Calculated properties

| crystal | symmetry | functional | remark | result |
|---|---|---|---|---|
| CuCd2GaS4 | Cm | r2SCAN+SOC | The undoped crystal's own electrons and holes change the coefficient by 10 μV/K or more up to 10¹⁸ per cm³ at 300 K, up to 10¹⁹ at 600 K and up to 10²⁰ at 900 K, and the second set's often at heavier doping and lower temperature too. Those values, of which some even have their sign reversed, hang on the gap, and on giving electrons and holes the same relaxation time. r2SCAN usually makes a gap too narrow. HSE06 gives these bands a gap of 1.13 eV | σ/τ (undoped, 300 K) 0.012 ×10¹⁸ per Ω m s; σ/τ (undoped, 600 K) 0.40 ×10¹⁸ per Ω m s; σ/τ (undoped, 900 K) 1.5 ×10¹⁸ per Ω m s |
| WMo2Se6 | P3m1 | HSE06+SOC | - | σ/τ (undoped, 900 K) 0.0030 ×10¹⁸ per Ω m s |
| BaSrMgAs2 | Cmc21 | HSE06+SOC | - | intrinsic electrical conductivity in the a direction divided by the relaxation time at 900 K 0.0012 ×10¹⁸ per Ω m s; σbb/τ at zero doping and T = 900 K 0.00029 ×10¹⁸ per Ω m s; intrinsic c-axis conductivity normalised by the relaxation time τ at 900 K 0.00053 ×10¹⁸ per Ω m s |
| low-temperature monoclinic barium bismuth oxide | P21/c | r2SCAN+SOC | The undoped crystal's own electrons and holes change the coefficient by 10 μV/K or more up to 10¹⁸ per cm³ at 300 K, up to 10²⁰ at 600 K and up to 10²⁰ at 900 K, and the second set's often at heavier doping and lower temperature too. Those values, of which some even have their sign reversed, hang on the gap, and on giving electrons and holes the same relaxation time. r2SCAN usually makes a gap too narrow. HSE06 gives these bands a gap of 0.60 eV | undoped σ/τ along the least conducting axis at 300 K 0.031 ×10¹⁸ per Ω m s; undoped σ/τ along the least conducting axis at 600 K 0.88 ×10¹⁸ per Ω m s; undoped σ/τ along the least conducting axis at 900 K 3.4 ×10¹⁸ per Ω m s |
| ZrTi2Ni2Pd2As4 | Pm | r2SCAN+SOC | The undoped crystal's own electrons and holes change the coefficient by 10 μV/K or more up to 10²⁰ per cm³ at 300 K, up to 10²¹ at 600 K and up to 10²¹ at 900 K, and the second set's often at heavier doping and lower temperature too. Those values, of which some even have their sign reversed, hang on the overlap, and on giving electrons and holes the same relaxation time. r2SCAN can close a real gap | undoped σ/τ along the least conducting axis at 300 K 9.6 ×10¹⁸ per Ω m s; undoped σ/τ along the least conducting axis at 600 K 11 ×10¹⁸ per Ω m s; undoped σ/τ along the least conducting axis at 900 K 13 ×10¹⁸ per Ω m s |
| CuAlZrS4 | Imma | r2SCAN+SOC | The undoped crystal's own electrons and holes change the coefficient by 10 μV/K or more up to 10¹⁸ per cm³ at 300 K, up to 10¹⁹ at 600 K and up to 10²⁰ at 900 K, and the second set's often at heavier doping and lower temperature too. Those values, of which some even have their sign reversed, hang on the gap, and on giving electrons and holes the same relaxation time. r2SCAN usually makes a gap too narrow. HSE06 gives these bands a gap of 0.86 eV | σ/τ (undoped, 300 K) 0.025 ×10¹⁸ per Ω m s; σ/τ (undoped, 600 K) 0.57 ×10¹⁸ per Ω m s; σ/τ (undoped, 900 K) 2.0 ×10¹⁸ per Ω m s |
| beta-stannous sulfide | - | HSE06+SOC | - | σ/τ (undoped, 300 K) 3.9e-05 ×10¹⁸ per Ω m s; σ/τ (undoped, 600 K) 0.022 ×10¹⁸ per Ω m s; σ/τ (undoped, 900 K) 0.24 ×10¹⁸ per Ω m s |
| CuCdAlS3 | Cm | r2SCAN+SOC | The undoped crystal's own electrons and holes change the coefficient by 10 μV/K or more up to 10¹⁸ per cm³ at 900 K, and the second set's often at heavier doping and lower temperature too. Those values hang on the gap, and on giving electrons and holes the same relaxation time. r2SCAN usually makes a gap too narrow. HSE06 gives these bands a gap of 1.93 eV | ratio of electrical conductivity to relaxation time along the highest-conductivity axis at 600 K without doping 0.00029 ×10¹⁸ per Ω m s; ratio of electrical conductivity to relaxation time along the highest-conductivity axis at 900 K without doping 0.016 ×10¹⁸ per Ω m s; relaxation-time-normalized conductivity at 600 K (undoped, second-highest principal value) 0.00019 ×10¹⁸ per Ω m s; relaxation-time-normalized conductivity at 900 K (undoped, second-highest principal value) 0.010 ×10¹⁸ per Ω m s; undoped σ/τ along the least conducting axis at 600 K 0.00018 ×10¹⁸ per Ω m s; undoped σ/τ along the least conducting axis at 900 K 0.0096 ×10¹⁸ per Ω m s |
| ZrGeTe | P4/nmm | HSE06+SOC | - | σ/τ (undoped, 300 K) 260 ×10¹⁸ per Ω m s; σ/τ (undoped, 600 K) 250 ×10¹⁸ per Ω m s; σ/τ (undoped, 900 K) 250 ×10¹⁸ per Ω m s |
| Ba2Ca2As2O | I4/mmm | HSE06+SOC | - | σ/τ (undoped, 600 K) 0.00026 ×10¹⁸ per Ω m s; σ/τ (undoped, 900 K) 0.011 ×10¹⁸ per Ω m s |
| Na2Te2O7 | Imma | r2SCAN+SOC | The holes are so heavy that they may hop rather than move in bands, which the calculation assumes | intrinsic electrical conductivity in the a direction divided by the relaxation time at 900 K 0.00064 ×10¹⁸ per Ω m s; σbb/τ at zero doping and T = 900 K 0.00080 ×10¹⁸ per Ω m s; intrinsic c-axis conductivity normalised by the relaxation time τ at 900 K 0.00059 ×10¹⁸ per Ω m s |
| Bi4As2S3 | P-3m1 | r2SCAN+SOC | The undoped crystal's own electrons and holes change the coefficient by 10 μV/K or more up to 10¹⁹ per cm³ at 300 K, up to 10²⁰ at 600 K and up to 10²⁰ at 900 K, and the second set's often at heavier doping and lower temperature too. Those values hang on the gap, and on giving electrons and holes the same relaxation time. r2SCAN usually makes a gap too narrow. HSE06 gives these bands a gap of 0.10 eV | intrinsic electrical conductivity in the a direction divided by the relaxation time at 300 K 1.5 ×10¹⁸ per Ω m s; intrinsic electrical conductivity in the a direction divided by the relaxation time at 600 K 4.7 ×10¹⁸ per Ω m s; intrinsic electrical conductivity in the a direction divided by the relaxation time at 900 K 8.6 ×10¹⁸ per Ω m s; intrinsic c-axis conductivity normalised by the relaxation time τ at 300 K 0.11 ×10¹⁸ per Ω m s; intrinsic c-axis conductivity normalised by the relaxation time τ at 600 K 0.62 ×10¹⁸ per Ω m s; intrinsic c-axis conductivity normalised by the relaxation time τ at 900 K 1.4 ×10¹⁸ per Ω m s |
| Cs2LiVS4 | Fddd | r2SCAN+SOC | - | intrinsic electrical conductivity in the a direction divided by the relaxation time at 900 K 0.00013 ×10¹⁸ per Ω m s; σbb/τ at zero doping and T = 900 K 5.7e-05 ×10¹⁸ per Ω m s |
| Cd2Sn2Sb3P | C2 | HSE06+SOC | - | undoped σ/τ along the least conducting axis at 300 K 0.0036 ×10¹⁸ per Ω m s; undoped σ/τ along the least conducting axis at 600 K 0.13 ×10¹⁸ per Ω m s; undoped σ/τ along the least conducting axis at 900 K 0.49 ×10¹⁸ per Ω m s |
| NdZnSbO | P4/nmm | r2SCAN+SOC | The undoped crystal's own electrons and holes change the coefficient by 10 μV/K or more up to 10¹⁸ per cm³ at 300 K, up to 10¹⁹ at 600 K and up to 10²⁰ at 900 K, and the second set's often at heavier doping and lower temperature too. Those values, of which some even have their sign reversed, hang on the gap, and on giving electrons and holes the same relaxation time. r2SCAN usually makes a gap too narrow. In the DFT code and without spin-orbit coupling, HSE06 gives these bands a gap of 0.83 eV | σ/τ (undoped, 300 K) 0.016 ×10¹⁸ per Ω m s; σ/τ (undoped, 600 K) 0.45 ×10¹⁸ per Ω m s; σ/τ (undoped, 900 K) 1.8 ×10¹⁸ per Ω m s |
| SrMg2P2 | P-3m1 | r2SCAN+SOC | - | σ/τ (undoped, 900 K) 0.00022 ×10¹⁸ per Ω m s |